Calculated properties

C4 Hf5 O1 in C2/m by r²SCAN -> r2SCAN superconducting gap anisotropy on the Fermi surface 84 %, clean-limit coherence length (r2SCAN) 732 nm, r2SCAN London penetration depth λL in the clean limit 46 nm, r2SCAN product λ⟨ω²⟩ of EPC constant and mean square phonon frequency 973 meV², ω_log 32.9 meV